First-principles data

Q: What does r2SCAN50 give for ordered Si0.25Ge0.75O2 (P-4, tetragonal) ((001) biaxial strain, ε = -2.4%)?
A: The computed min. direct gap is 10.14 eV, the E_strained − E_unstrained is 2.279 meV atom⁻¹ and the avg. in-plane stress (+ = tension) is -0.961 GPa.

Q: What does r²SCAN give for Cu2Zn (Cmmm, orthorhombic)?
A: The volume-normalised absorption cross-section of a small spherical particle in water over 400–700 nm is 27 μm²/μm³ and the volume-normalised absorption cross-section of a small spherical particle in water over 700–1350 nm is 0.55 μm²/μm³.

Q: What does HSEsol give for the (110) MgLa2 surface (P4/mmm, tetragonal) (5.3-Å-thick slab) (remark: doubtful: it includes the strain energy of another functional's geometry)?
A: The surface formation energy is 0.83 J m-2.

Task: estimate the r²SCAN result for Mg3Sc2TaN6 (C2/m, monoclinic).
Answer: plasma energy ħω_p 2.82 eV, Fermi velocity v_F (rms) 3.44 ×10⁵ m/s, ρ_0λ product 22.3 ×10⁻¹⁶ Ω m², smallest intraband plasma frequency 2.36 eV, max. plasma freq. 3.02 eV and ρλ product along the best axis 20.0 ×10⁻¹⁶ Ω m²